r2SCAN meta-GGA predicts that tetragonal Bi7Pr (P4/nmm) has a theoretical density of 9.48 g/cm³ and an electronic density of states at the Fermi level N(EF) of 0.246 per eV per atom.

r2SCAN+U gives cubic ThMn4Cu3O12 (Im-3) a theoretical density of 6.94 g/cm³, an energy relative to competing phases of -7 meV per atom and an electronic density of states at the Fermi level N(EF) of 0.20 per eV per atom.

r2SCAN meta-GGA gives tetragonal LiAlS2 (lithium aluminum disulfide) (I-42d) a theoretical density of 2.06 g/cm³, an energy relative to competing phases of -87 meV per atom and an E_coh of 4.24 eV/atom.

r2SCAN meta-GGA predicts that hexagonal ZnNiCe (P-62m) has a theoretical density of 8.12 g/cm³, an E_coh of 3.73 eV/atom and an electronic density of states at the Fermi level N(EF) of 1.06 per eV per atom.